DFT results

| Crystal | Symmetry | Functional | Result |
|---|---|---|---|
| Hf$_{2}$Nb$_{2}$Zn | I4/mmm, No. 139 | r2SCAN | imaginary part of the dielectric constant due to interband transitions at 0.5 eV 52; imaginary part of the dielectric constant due to interband transitions at 0.75 eV 47; imaginary part of the dielectric constant due to interband transitions at 1 eV 32; imaginary part of the dielectric constant due to interband transitions at 1.25 eV 24; imaginary part of the dielectric constant due to interband transitions at 1.5 eV 22; imaginary part of the dielectric constant due to interband transitions at 2 eV 23 |
| Ag$_{2}$BiSbTe$_{4}$ | I$\bar{4}$m2, No. 119 | r²SCAN+rVV10 | imaginary part of the dielectric constant due to interband transitions at 0.5 eV 137; imaginary part of the dielectric constant due to interband transitions at 0.75 eV 63; imaginary part of the dielectric constant due to interband transitions at 1 eV 43; imaginary part of the dielectric constant due to interband transitions at 1.25 eV 39; imaginary part of the dielectric constant due to interband transitions at 1.5 eV 27; imaginary part of the dielectric constant due to interband transitions at 2 eV 28 |
| Ti$_{2}$AlSn | P4/mmm, No. 123 | r2SCAN | imaginary part of the dielectric constant due to interband transitions at 3 eV 12; imaginary part of the dielectric constant due to interband transitions at 5 eV 13 |
| Ta$_{3}$W$_{3}$Mo$_{2}$ | Immm, No. 71 | r2SCAN | imaginary part of the dielectric constant due to interband transitions at 3 eV 20; imaginary part of the dielectric constant due to interband transitions at 5 eV 21 |
| Pt$_{4}$AuZn$_{5}$ | P4/mmm, No. 123 | r2SCAN | imaginary part of the dielectric constant due to interband transitions at 3 eV 10; imaginary part of the dielectric constant due to interband transitions at 5 eV 6.4 |
| Ag$_{4}$InAl$_{2}$ | P3m1, No. 156 | r2SCAN | imaginary part of the dielectric constant due to interband transitions at 3 eV 8.3; imaginary part of the dielectric constant due to interband transitions at 5 eV 2.9 |
| CuAgAl$_{2}$ | Cmcm, No. 63 | r2SCAN | imaginary part of the dielectric constant due to interband transitions at 0.5 eV 50; imaginary part of the dielectric constant due to interband transitions at 0.75 eV 39; imaginary part of the dielectric constant due to interband transitions at 1 eV 53; imaginary part of the dielectric constant due to interband transitions at 1.25 eV 59; imaginary part of the dielectric constant due to interband transitions at 1.5 eV 54; imaginary part of the dielectric constant due to interband transitions at 2 eV 43 |
| Hf$_{2}$MnSi$_{2}$ | P4/mbm, No. 127 | r2SCAN | imaginary part of the dielectric constant due to interband transitions at 0.5 eV 38; imaginary part of the dielectric constant due to interband transitions at 0.75 eV 33; imaginary part of the dielectric constant due to interband transitions at 1 eV 29; imaginary part of the dielectric constant due to interband transitions at 1.25 eV 31; imaginary part of the dielectric constant due to interband transitions at 1.5 eV 25; imaginary part of the dielectric constant due to interband transitions at 2 eV 19 |
| C15 KBi$_{2}$ | - | r²SCAN+rVV10 | imaginary part of the dielectric constant due to interband transitions at 3 eV 1.5; imaginary part of the dielectric constant due to interband transitions at 5 eV 8.1 |
| ordered ScTe$_{0.75}$Se$_{0.25}$ | Cmmm, No. 65 | r2SCAN | imaginary part of the dielectric constant due to interband transitions at 0.5 eV 18; imaginary part of the dielectric constant due to interband transitions at 0.75 eV 35; imaginary part of the dielectric constant due to interband transitions at 1 eV 25; imaginary part of the dielectric constant due to interband transitions at 1.25 eV 15; imaginary part of the dielectric constant due to interband transitions at 1.5 eV 9.6; imaginary part of the dielectric constant due to interband transitions at 2 eV 4.9 |
| V$_{4}$C | I4$_{1}$/amd, No. 141 | r2SCAN | imaginary part of the dielectric constant due to interband transitions at 3 eV 23; imaginary part of the dielectric constant due to interband transitions at 5 eV 8.9 |
| NbAu | Cmme, No. 67 | r2SCAN | imaginary part of the dielectric constant due to interband transitions at 3 eV 15; imaginary part of the dielectric constant due to interband transitions at 5 eV 9.9 |
| Y$_{3}$Cu$_{3}$Ga$_{8}$ | C2/m, No. 12 | r2SCAN | imaginary part of the dielectric constant due to interband transitions at 0.5 eV 76; imaginary part of the dielectric constant due to interband transitions at 0.75 eV 52; imaginary part of the dielectric constant due to interband transitions at 1 eV 38; imaginary part of the dielectric constant due to interband transitions at 1.25 eV 35; imaginary part of the dielectric constant due to interband transitions at 1.5 eV 32; imaginary part of the dielectric constant due to interband transitions at 2 eV 26 |
| Y$_{3}$Rh$_{2}$PtZn$_{3}$ | P$\bar{6}$2m, No. 189 | r2SCAN | imaginary part of the dielectric constant due to interband transitions at 0.5 eV 66; imaginary part of the dielectric constant due to interband transitions at 0.75 eV 51; imaginary part of the dielectric constant due to interband transitions at 1 eV 38; imaginary part of the dielectric constant due to interband transitions at 1.25 eV 45; imaginary part of the dielectric constant due to interband transitions at 1.5 eV 24; imaginary part of the dielectric constant due to interband transitions at 2 eV 18 |
| PdGaSb | P4$_{2}$/mmc, No. 131 | r2SCAN | imaginary part of the dielectric constant due to interband transitions at 3 eV 9.3; imaginary part of the dielectric constant due to interband transitions at 5 eV 8.0 |
| ordered Zr$_{2}$Te$_{2.5}$Se$_{0.5}$ | C2/m, No. 12 | r²SCAN+rVV10 | imaginary part of the dielectric constant due to interband transitions at 3 eV 7.8; imaginary part of the dielectric constant due to interband transitions at 5 eV 8.3 |
| K3Ag2CdCl9 | P-3m1 | r²SCAN+rVV10 | imaginary part of the dielectric constant due to interband transitions at 3 eV 0.06; imaginary part of the dielectric constant due to interband transitions at 5 eV 0.98 |
| Ti$_{2}$Ru$_{4}$Ga$_{3}$ | P$\bar{3}$m1, No. 164 | r2SCAN | imaginary part of the dielectric constant due to interband transitions at 0.5 eV 9.5; imaginary part of the dielectric constant due to interband transitions at 0.75 eV 20; imaginary part of the dielectric constant due to interband transitions at 1 eV 20; imaginary part of the dielectric constant due to interband transitions at 1.25 eV 20; imaginary part of the dielectric constant due to interband transitions at 1.5 eV 22; imaginary part of the dielectric constant due to interband transitions at 2 eV 36 |
| RhBi2 | C2/m | r²SCAN+rVV10 | imaginary part of the dielectric constant due to interband transitions at 0.5 eV 50; imaginary part of the dielectric constant due to interband transitions at 0.75 eV 37; imaginary part of the dielectric constant due to interband transitions at 1 eV 35; imaginary part of the dielectric constant due to interband transitions at 1.25 eV 25; imaginary part of the dielectric constant due to interband transitions at 1.5 eV 25; imaginary part of the dielectric constant due to interband transitions at 2 eV 26 |
| Ba2IrPtN | P4/mmm | r²SCAN+rVV10 | imaginary part of the dielectric constant due to interband transitions at 0.5 eV 6.0; imaginary part of the dielectric constant due to interband transitions at 0.75 eV 6.9; imaginary part of the dielectric constant due to interband transitions at 1 eV 14; imaginary part of the dielectric constant due to interband transitions at 1.25 eV 14; imaginary part of the dielectric constant due to interband transitions at 1.5 eV 13; imaginary part of the dielectric constant due to interband transitions at 2 eV 12 |
| HfCo4Pd | F-43m | r2SCAN | imaginary part of the dielectric constant due to interband transitions at 3 eV 17; imaginary part of the dielectric constant due to interband transitions at 5 eV 9.4 |
| La$_{2}$FeZnC | P4/mmm, No. 123 | r2SCAN | imaginary part of the dielectric constant due to interband transitions at 0.5 eV 76; imaginary part of the dielectric constant due to interband transitions at 0.75 eV 49; imaginary part of the dielectric constant due to interband transitions at 1 eV 35; imaginary part of the dielectric constant due to interband transitions at 1.25 eV 21; imaginary part of the dielectric constant due to interband transitions at 1.5 eV 22; imaginary part of the dielectric constant due to interband transitions at 2 eV 17 |
| Ba$_{2}$PdAu | P4/mmm, No. 123 | r2SCAN | imaginary part of the dielectric constant due to interband transitions at 3 eV 8.1; imaginary part of the dielectric constant due to interband transitions at 5 eV 6.5 |
| Sr$_{2}$Pt$_{2}$Zn$_{3}$ | C2/m, No. 12 | r2SCAN | imaginary part of the dielectric constant due to interband transitions at 0.5 eV 49; imaginary part of the dielectric constant due to interband transitions at 0.75 eV 51; imaginary part of the dielectric constant due to interband transitions at 1 eV 48; imaginary part of the dielectric constant due to interband transitions at 1.25 eV 31; imaginary part of the dielectric constant due to interband transitions at 1.5 eV 18; imaginary part of the dielectric constant due to interband transitions at 2 eV 10 |
| Hf$_{2}$Rh$_{5}$Sb | Pbam, No. 55 | r2SCAN | imaginary part of the dielectric constant due to interband transitions at 0.5 eV 37; imaginary part of the dielectric constant due to interband transitions at 0.75 eV 36; imaginary part of the dielectric constant due to interband transitions at 1 eV 31; imaginary part of the dielectric constant due to interband transitions at 1.25 eV 30; imaginary part of the dielectric constant due to interband transitions at 1.5 eV 30; imaginary part of the dielectric constant due to interband transitions at 2 eV 28 |
| V$_{4}$W$_{4}$Mo$_{5}$ | C2/m, No. 12 | r2SCAN | imaginary part of the dielectric constant due to interband transitions at 3 eV 21; imaginary part of the dielectric constant due to interband transitions at 5 eV 20 |
| Ca$_{2}$Ag$_{3}$GaGe$_{4}$ | P$\bar{4}$m2, No. 115 | r2SCAN | imaginary part of the dielectric constant due to interband transitions at 0.5 eV 40; imaginary part of the dielectric constant due to interband transitions at 0.75 eV 27; imaginary part of the dielectric constant due to interband transitions at 1 eV 20; imaginary part of the dielectric constant due to interband transitions at 1.25 eV 16; imaginary part of the dielectric constant due to interband transitions at 1.5 eV 15; imaginary part of the dielectric constant due to interband transitions at 2 eV 18 |
| GdCd$_{3}$ | P6$_{3}$/mmc, No. 194 | r2SCAN | imaginary part of the dielectric constant due to interband transitions at 3 eV 9.8; imaginary part of the dielectric constant due to interband transitions at 5 eV 6.3 |
| Ti$_{3}$Rh$_{2}$IrGa$_{3}$ | P$\bar{6}$2m, No. 189 | r2SCAN | imaginary part of the dielectric constant due to interband transitions at 3 eV 20; imaginary part of the dielectric constant due to interband transitions at 5 eV 12 |
| CaLaPdSi$_{3}$ | Fmmm, No. 69 | r2SCAN | imaginary part of the dielectric constant due to interband transitions at 0.5 eV 24; imaginary part of the dielectric constant due to interband transitions at 0.75 eV 22; imaginary part of the dielectric constant due to interband transitions at 1 eV 24; imaginary part of the dielectric constant due to interband transitions at 1.25 eV 20; imaginary part of the dielectric constant due to interband transitions at 1.5 eV 16; imaginary part of the dielectric constant due to interband transitions at 2 eV 19 |
| ScZnGaSn | Pmmm, No. 47 | r2SCAN | imaginary part of the dielectric constant due to interband transitions at 0.5 eV 65; imaginary part of the dielectric constant due to interband transitions at 0.75 eV 30; imaginary part of the dielectric constant due to interband transitions at 1 eV 26; imaginary part of the dielectric constant due to interband transitions at 1.25 eV 28; imaginary part of the dielectric constant due to interband transitions at 1.5 eV 34; imaginary part of the dielectric constant due to interband transitions at 2 eV 31 |
| Pd3Sn | Pmmn | r2SCAN | imaginary part of the dielectric constant due to interband transitions at 3 eV 9.0; imaginary part of the dielectric constant due to interband transitions at 5 eV 5.9 |